Simulation summary

Calculations on the 2D heterostructure MoS$_2$/PdSe$_2$ with r2SCAN+rVV10 with HSE06 band edges yield a conduction band discontinuity ΔE$_c$ (positive if higher in the top layer) of -0.409 eV. Calculations on the 2D heterostructure ZrNBr/HgI$_2$ with r2SCAN+rVV10 with HSE06 band edges yield a conduction band discontinuity ΔE$_c$ (positive if higher in the top layer) of -0.511 eV.